DFT results

r2SCAN meta-GGA gives GaY2P (Cmcm) a bulk modulus B of 79 GPa.

PBE0 predicts that half-Heusler CoHfSb has a bulk modulus B of 159 GPa.

r2SCAN meta-GGA predicts that Al5Mo3 (Cmmm) has a bulk modulus B of 169 GPa.

r2SCAN meta-GGA predicts that AlZn2Ag (Pmm2) has a bulk modulus B of 97 GPa.

r2SCAN meta-GGA gives NiAlO2 (C2/m) a bulk modulus B of 181 GPa.

r2SCAN+U gives CoSrTeO6 (C2) a bulk modulus B of 110 GPa.

DFT (PBEsol) predicts that FeRhCo4 (Amm2) has a bulk modulus B of 211 GPa.

r2SCAN+rVV10 gives ThCl4 (I41/amd) a bulk modulus B of 41 GPa.

DFT (PBEsol) gives Pb3CdSe2Te2 (R3m) a bulk modulus B of 52 GPa.

r2SCAN meta-GGA predicts that PdMo4V5 (P4/mmm) has a bulk modulus B of 220 GPa.

DFT (PBEsol) predicts that VMnAl2 (F-43m) has a bulk modulus B of 178 GPa.

r2SCAN+U gives MnRh2O6 (P42/mnm) a bulk modulus B of 248 GPa.